DFT results

formula, space group, functional, E above hull [meV/atom], crystal density [g/cm³], energy of formation including the spin-orbit interaction [eV atom⁻¹]
Co2PaO6, P-31m, r2SCAN+U, 107, 7.67, -2.124